* Ta₃GaC₂ (P6₃/mmc, hexagonal): HSE06, intrinsic part, bands filled at 300 K spin Hall conductivity σSH from the HSE06 hybrid functional -652 ħ/e S/cm, σSH (HSE06, spin ∥ spin current) 311 ħ/e S/cm